{"compound": "diamond cubic Si", "space_group": "Fd-3m", "system": "In on Si's site next to Se on Si's site", "method": "r²SCAN", "lowest total energy found for defects 3.85 Å apart minus that of the nearest pair in the +1 charge state [eV]": 0.96, "lowest total energy found for defects 4.52 Å apart minus that of the nearest pair in the +1 charge state [eV]": 1.05, "lowest total energy found for defects 5.45 Å apart minus that of the nearest pair in the +1 charge state [eV]": 1.13}
{"compound": "cubic diamond (C)", "system": "pair made of a substitutional Si impurity and a substitutional B impurity", "method": "r²SCAN", "lowest total energy found for defects 2.52 Å apart minus that of the nearest pair in the -1 charge state [eV]": -1.40, "lowest total energy found for defects 2.95 Å apart minus that of the nearest pair in the -1 charge state [eV]": -1.36, "lowest total energy found for defects 3.56 Å apart minus that of the nearest pair in the -1 charge state [eV]": -1.28}
{"compound": "wurtzite ZnO", "space_group": "No. 186", "system": "pair made of a Zn-site vacancy and a Li dopant on a Zn site", "method": "r²SCAN", "lowest total energy found for defects 4.56 Å apart minus that of the nearest pair in the -3 charge state [eV]": -0.30}
{"compound": "m-ZrO2", "system": "pair made of a Ge dopant on a Zr site and a Ga dopant on a Zr site", "method": "r²SCAN", "remark": "a level of Ga_Zr–Ge_Zr may be missing", "lowest total energy found for defects 4.56 Å apart minus that of the nearest pair in the -1 charge state [eV]": 0.24}
{"compound": "ZB GaAs", "system": "pair made of a Ga-site vacancy and a N dopant on an As site", "method": "r²SCAN", "lowest total energy found for defects 4.7 Å apart minus that of the nearest pair in the -3 charge state [eV]": 0.54}
{"compound": "BN", "space_group": "F-43m", "system": "C on N's site next to Si on B's site", "method": "r²SCAN", "lowest total energy found for defects 2.99 Å apart minus that of the nearest pair in the 0 charge state [eV]": 0.25}
{"compound": "zinc-blende Si0.5Ge0.5", "system": "pair made of a Ge-site vacancy and a Sn dopant on a Ge site, ordered arrangement of the alloy atoms", "method": "r²SCAN", "remark": "Sn_Ge–v_Ge(0) can rearrange into a lower defect", "lowest total energy found for defects 5.55 Å apart minus that of the nearest pair in the 0 charge state [eV]": 0.38}
{"compound": "cubic Sc2O3", "space_group": "No. 206", "system": "pair made of a N dopant on an O site and an Al dopant on a Sc site", "method": "r²SCAN", "lowest total energy found for defects 3.87 Å apart minus that of the nearest pair in the -1 charge state [eV]": -0.12, "lowest total energy found for defects 4.0 Å apart minus that of the nearest pair in the -1 charge state [eV]": -0.17, "lowest total energy found for defects 4.41 Å apart minus that of the nearest pair in the -1 charge state [eV]": -0.16}
{"compound": "2H-WS2", "system": "pair made of a Re dopant on a W site and a N dopant on a S site", "method": "r²SCAN", "lowest total energy found for defects 3.96 Å apart minus that of the nearest pair in the 0 charge state [eV]": 0.03, "lowest total energy found for defects 4.6 Å apart minus that of the nearest pair in the 0 charge state [eV]": 0.26, "lowest total energy found for defects 5.06 Å apart minus that of the nearest pair in the 0 charge state [eV]": 0.00}
{"compound": "monoclinic HfO2", "space_group": "No. 14", "system": "pair made of a Zr dopant on a Hf site and a Lu dopant on a Hf site", "method": "r²SCAN", "lowest total energy found for defects 4.54 Å apart minus that of the nearest pair in the -1 charge state [eV]": 0.01}
{"compound": "4H-SiC", "system": "pair made of a Ti dopant on a Si site and a P dopant on a C site", "method": "r²SCAN", "lowest total energy found for defects 3.15 Å apart minus that of the nearest pair in the +1 charge state [eV]": 0.23, "lowest total energy found for defects 3.61 Å apart minus that of the nearest pair in the +1 charge state [eV]": 0.42, "lowest total energy found for defects 4.4 Å apart minus that of the nearest pair in the +1 charge state [eV]": 0.49}
{"compound": "wurtzite AlN", "space_group": "No. 186", "system": "pair made of a Ga dopant on an Al site and a Be dopant on an Al site", "method": "r²SCAN", "lowest total energy found for defects 4.37 Å apart minus that of the nearest pair in the -1 charge state [eV]": 0.02}